Calculated properties

[DFT-r2SCAN] Sc3MgPt2 (space group No. 123): plasma energy = 4.76 eV, Fermi velocity v_F (rms) = 5.35 ×10⁵ m/s, ρλ = 12.4 ×10⁻¹⁶ Ω m², plasma frequency along the direction where it is lowest = 3.12 eV, ω_p,max = 5.40 eV, ρ_0λ along the best axis = 9.86 ×10⁻¹⁶ Ω m²
[DFT-r2SCAN] Sc4HfCo5 (space group No. 123): plasma energy = 4.24 eV, Fermi velocity v_F (rms) = 5.52 ×10⁵ m/s, ρλ = 16.2 ×10⁻¹⁶ Ω m², plasma frequency along the direction where it is lowest = 3.83 eV, ω_p,max = 4.43 eV, ρ_0λ along the best axis = 14.8 ×10⁻¹⁶ Ω m²
[DFT-r2SCAN] Ba3Zn2Ga3 (space group No. 12): plasma energy = 2.99 eV, Fermi velocity v_F (rms) = 4.30 ×10⁵ m/s, ρλ = 26.1 ×10⁻¹⁶ Ω m², plasma frequency along the direction where it is lowest = 1.93 eV, ω_p,max = 4.08 eV, ρ_0λ along the best axis = 15.8 ×10⁻¹⁶ Ω m²
[DFT-r2SCAN] Pd3Te2Se6 (space group R-3): plasma energy = 2.97 eV, Fermi velocity v_F (rms) = 3.62 ×10⁵ m/s, ρλ = 22.5 ×10⁻¹⁶ Ω m², plasma frequency along the direction where it is lowest = 2.67 eV, ω_p,max = 3.11 eV, ρ_0λ along the best axis = 20.7 ×10⁻¹⁶ Ω m²
[DFT-r2SCAN] SrZn3Sn2 (space group No. 12): plasma energy = 2.66 eV, Fermi velocity v_F (rms) = 4.87 ×10⁵ m/s, ρλ = 37.6 ×10⁻¹⁶ Ω m², plasma frequency along the direction where it is lowest = 1.92 eV, ω_p,max = 3.47 eV, ρ_0λ along the best axis = 24.3 ×10⁻¹⁶ Ω m²
[r2SCAN+U] Mg3Fe3O8 (space group No. 166): plasma energy = 1.28 eV, Fermi velocity v_F (rms) = 1.98 ×10⁵ m/s, ρλ = 61.4 ×10⁻¹⁶ Ω m², plasma frequency along the direction where it is lowest = 1.00 eV, ω_p,max = 1.72 eV, ρ_0λ along the best axis = 37.0 ×10⁻¹⁶ Ω m²
[DFT-r2SCAN] Rh3SnBi2 (space group No. 63): plasma energy = 5.26 eV, Fermi velocity v_F (rms) = 6.63 ×10⁵ m/s, ρλ = 12.3 ×10⁻¹⁶ Ω m², plasma frequency along the direction where it is lowest = 4.58 eV, ω_p,max = 5.72 eV, ρ_0λ along the best axis = 10.5 ×10⁻¹⁶ Ω m²
[DFT-r2SCAN] La6Ni2Pd (space group No. 71): plasma energy = 1.72 eV, Fermi velocity v_F (rms) = 2.16 ×10⁵ m/s, ρλ = 39.6 ×10⁻¹⁶ Ω m², plasma frequency along the direction where it is lowest = 1.48 eV, ω_p,max = 1.83 eV, ρ_0λ along the best axis = 33.4 ×10⁻¹⁶ Ω m²
[DFT-r2SCAN] Ba2Zn2Ge (space group No. 12): plasma energy = 1.99 eV, Fermi velocity v_F (rms) = 3.19 ×10⁵ m/s, ρλ = 43.2 ×10⁻¹⁶ Ω m², plasma frequency along the direction where it is lowest = 1.36 eV, ω_p,max = 2.38 eV, ρ_0λ along the best axis = 32.6 ×10⁻¹⁶ Ω m²
[DFT-r2SCAN] HfMo4 (space group No. 12): plasma energy = 6.30 eV, Fermi velocity v_F (rms) = 6.92 ×10⁵ m/s, ρλ = 9.15 ×10⁻¹⁶ Ω m², plasma frequency along the direction where it is lowest = 5.57 eV, ω_p,max = 7.26 eV, ρ_0λ along the best axis = 7.03 ×10⁻¹⁶ Ω m²
[DFT-r2SCAN] Ca3Ag4Al4 (space group No. 217): plasma energy = 2.93 eV, Fermi velocity v_F (rms) = 3.42 ×10⁵ m/s, ρλ = 21.1 ×10⁻¹⁶ Ω m²
[DFT-r2SCAN] HfZr2Rh2PdAl3 (space group Amm2): plasma energy = 3.49 eV, Fermi velocity v_F (rms) = 4.17 ×10⁵ m/s, ρλ = 18.3 ×10⁻¹⁶ Ω m², plasma frequency along the direction where it is lowest = 2.06 eV, ω_p,max = 5.28 eV, ρ_0λ along the best axis = 8.70 ×10⁻¹⁶ Ω m²
[DFT-r2SCAN] Ca2Pt2Si3 (space group No. 63): plasma energy = 3.11 eV, Fermi velocity v_F (rms) = 5.16 ×10⁵ m/s, ρλ = 27.1 ×10⁻¹⁶ Ω m², plasma frequency along the direction where it is lowest = 2.57 eV, ω_p,max = 3.62 eV, ρ_0λ along the best axis = 20.1 ×10⁻¹⁶ Ω m²
[DFT-r2SCAN] Pt2CuSn4 (space group No. 166): plasma energy = 5.80 eV, Fermi velocity v_F (rms) = 8.87 ×10⁵ m/s, ρλ = 13.4 ×10⁻¹⁶ Ω m², plasma frequency along the direction where it is lowest = 4.38 eV, ω_p,max = 6.39 eV, ρ_0λ along the best axis = 11.0 ×10⁻¹⁶ Ω m²
[DFT-r2SCAN] La5CoGa2 (space group Pbam): plasma energy = 1.93 eV, Fermi velocity v_F (rms) = 2.30 ×10⁵ m/s, ρλ = 32.8 ×10⁻¹⁶ Ω m², plasma frequency along the direction where it is lowest = 1.64 eV, ω_p,max = 2.07 eV, ρ_0λ along the best axis = 30.0 ×10⁻¹⁶ Ω m²
[DFT-r2SCAN] La12Rh2Ir5 (space group No. 12): plasma energy = 1.75 eV, Fermi velocity v_F (rms) = 2.11 ×10⁵ m/s, ρλ = 36.5 ×10⁻¹⁶ Ω m², plasma frequency along the direction where it is lowest = 1.62 eV, ω_p,max = 1.87 eV, ρ_0λ along the best axis = 32.3 ×10⁻¹⁶ Ω m²